Simulation summary

When Cu<sub>2</sub>InSb (space group Pmn2<sub>1</sub>, No. 31) is calculated with LDA, the conventional cell volume (8 atoms) is 139.0 Å³. When Mg<sub>2</sub>S<sub>5</sub>SeSn<sub>4</sub> (space group Pmm2, No. 25) is calculated with r2SCAN+SOC, the volume of the unit cell is 276.8 Å³ and the number of formula units Z is 1. When BaSc2SnO6 (space group P4/mmm) is calculated with MACE-MPA-0 (machine-learned potential), the unit cell volume is 141.5 Å³ and the number of formula units Z is 1. We ran MACE-MPA-0 (machine-learned potential) on Ag2ZnSiS2TeSe (space group P1) and found that its cell volume V (8 atoms) is 195.5 Å³. We ran GGA-PBEsol on Fe<sub>2</sub>V<sub>3</sub> (space group P4/mmm, No. 123) and found that its volume of the conventional unit cell (10 atoms) is 116.7 Å³ and its volume per atom is 11.67 Å³. We ran PET-OMAD-S (machine-learned potential) on ordered Sc<sub>0.6</sub>In<sub>0.4</sub>N (space group C2/m, No. 12) and found that its unit cell volume is 234.3 Å³ and its number of atoms in the cell is 20. When HfNbAg (space group P4/nmm) is calculated with r2SCAN+D3(BJ)-ATM+SOC, the volume of the unit cell (Z = 2) is 111.8 Å³. We ran r2SCAN+rVV10 on K2SiN2 (space group Ibam) and found that its unit cell volume (20 atoms) is 322.2 Å³. When SnSeHBr (space group R3m) is calculated with r2SCAN+D3(BJ), the cell volume V (hexagonal axes) is 238.8 Å³ and the number of formula units Z is 3. We ran MACE-MPA-0 (machine-learned potential) on CdZrO3 (space group Pm-3m) and found that its unit-cell volume (5 atoms) is 71.68 Å³ and its volume per atom is 14.34 Å³. We ran r²SCAN on AmO<sub>2</sub>Rb (space group P6<sub>3</sub>/mmc, No. 194) and found that its cell volume V (Z = 2) is 147.3 Å³. We ran LAK on Sc3MoRu4 (space group P4/mmm) and found that its cell volume V is 133.3 Å³ and its number of formula units Z is 1. When K<sub>5</sub>NpO<sub>5</sub> (space group C2, No. 5) is calculated with r²SCAN, the volume of the unit cell (22 atoms) is 438.7 Å³. When AlGe<sub>2</sub>InSr (space group P3m1, No. 156) is calculated with HSE, the unit cell volume (Z = 1) is 125.6 Å³. We ran GGA-PBEsol on AgLu (space group Pm-3m, No. 221) and found that its volume of the conventional unit cell is 43.04 Å³ and its number of atoms in the cell is 2. We ran PET-OMat-S (machine-learned potential) on SrCaMgSe3 (space group C2/c) and found that its volume of the unit cell is 631.3 Å³ and its number of formula units Z is 4. When O<sub>4</sub>TiW (space group Pc, No. 7) is calculated with GGA-PBEsol, the volume of the conventional unit cell is 119.4 Å³, the number of formula units Z is 2 and the volume per atom is 9.948 Å³. When AuNi<sub>2</sub>Zn<sub>3</sub> (space group P4/mmm, No. 123) is calculated with GGA-PBEsol, the unit cell volume (Z = 1) is 76.85 Å³ and the volume per atom is 12.81 Å³. We ran r2SCAN+rVV10 on Au2PuCl6 (space group C2/c) and found that its unit cell volume (Z = 4) is 976.0 Å³. When Ta5WCrC5 (space group Cmmm) is calculated with r²SCAN, the unit-cell volume is 562.6 Å³ and the number of formula units Z is 4. When Cs4Ag2SbP (space group Amm2) is calculated with r2SCAN+rVV10, the cell volume is 598.9 Å³ and the number of atoms in the cell is 16. When FeCo2Al3 (space group P4/mmm) is calculated with EAM (force field), the unit-cell volume is 78.85 Å³ and the number of formula units Z is 1. We ran r²SCAN on C15 CaPd<sub>2</sub> (space group Fd-3m, No. 227) and found that its unit cell volume is 453.0 Å³, its number of formula units Z is 8 and its volume per atom is 18.88 Å³. We ran r²SCAN on orthorhombic barium disilicide and found that its unit cell volume is 707.8 Å³ and its number of formula units Z is 8. We ran rev-vdW-DF2 on SSe<sub>9</sub>Zr<sub>5</sub> (space group Cm, No. 8) and found that its cell volume is 747.4 Å³ and its number of formula units Z is 2. When tetragonal FeZr<sub>2</sub> is calculated with PET-OMat-S (machine-learned potential), the cell volume is 224.9 Å³ and the number of atoms in the cell is 12. When Hg<sub>2</sub>Mg<sub>3</sub>S<sub>6</sub>Zn (space group Cm, No. 8) is calculated with HSE, the cell volume V is 558.9 Å³, the number of formula units Z is 2 and the volume per atom is 23.29 Å³. When AuBi<sub>2</sub>Sb<sub>2</sub> (space group Aea2, No. 41) is calculated with GGA-PBEsol, the unit cell volume is 549.4 Å³ and the number of atoms in the cell is 20. We ran HSE on AlZn<sub>4</sub>Zr<sub>5</sub> (space group P4/mmm, No. 123) (remark: doubtful: it relaxed to a cell whose proportions differ from the given one's by over 8%) and found that its conventional cell volume (10 atoms) is 186.5 Å³. When CaO<sub>3</sub>Tl (space group Pm-3m, No. 221) is calculated with SCAN, the unit cell volume is 72.90 Å³ and the number of atoms in the cell is 5. We ran r2SCAN+U on CrOF<sub>3</sub> (chromium oxide trifluoride) (space group Cm, No. 8) and found that its volume of the unit cell (Z = 4) is 331.8 Å³. We ran r2SCAN+rVV10 on Bi<sub>3</sub>K<sub>3</sub>Se<sub>8</sub>Sr<sub>2</sub> (space group R-3m, No. 166) and found that its volume of the unit cell (hexagonal axes, 48 atoms) is 1439 Å³.